{"compound": "Na₆MnTe₄", "space_group": "P6₃mc, No. 186", "method": "DFT-HSE06", "calculated lowest direct bandgap [eV]": 2.60, "calculated fundamental gap including spin–orbit effects [eV]": 2.50}